compound	symmetry	case	method	result
Ba2Ge3InPt4	P-4m2	-	DFT-r2SCAN	states at the Fermi level per eV per atom of its element (Ba 5d) 0.57; states at the Fermi level per eV per atom of its element (Pt 5d) 0.35; states at the Fermi level per eV per atom of its element (In 5s) 0.049; states at the Fermi level per eV per atom of its element (In 5p) 0.68; states at the Fermi level per eV per atom of its element (Ge 4s) 0.064; states at the Fermi level per eV per atom of its element (Ge 4p) 0.61
BaNaP	P-62m	-	r2SCAN + SOC	undoped Seebeck coefficient (900 K) -269 μV/K
SiSn3Sr4	Pmm2	keeping the Sr4Ga3Si lattice	optPBE-vdW	theoretical band gap 0.00 eV
Mg0.1875Zn0.8125O/ZnO on Cd0.125Zn0.875O(0001)	-	-	HSE06 + SOC	electron barrier from the first layer into the second -0.268 eV; theoretical first layer's gap 2.866 eV; theoretical second layer's gap 2.479 eV
Mg8Hg8Zn16OS31	Cm	-	r2SCANh	net moment 0.00 μB per atom
BaRhBN	P4/nmm	-	DFT-r2SCAN	theoretical band gap 0.00 eV
HfS8Ti2Zr	P3m1	-	MACE-MPA-0+D3(BJ) (machine-learned potential)	shear modulus (Hill average) 25.44 GPa; Young's modulus (Hill average) 63.42 GPa; elastic constant C11 152.1 GPa; elastic constant C12 32.47 GPa; elastic constant C13 13.10 GPa; elastic constant C33 38.32 GPa
Ag2Cu3	C2/m	-	DFT-PBEsol	density of states within about 0.2 eV of the Fermi level 0.287 states/eV per atom; shear modulus (Hill average) 33.07 GPa; Young's modulus (Hill average) 92.13 GPa; Drude plasma energy (mean over directions) 8.809 eV; resistivity times mean free path, ρλ (mean over directions) 7.554 10⁻¹⁶ Ω m²; Poisson's ratio (Hill average) 0.393